First-principles data

According to DFT-PBEsol, ordered Sn0.2Si0.8C [P3m1, #156] has a formation energy of 0.04 eV/atom.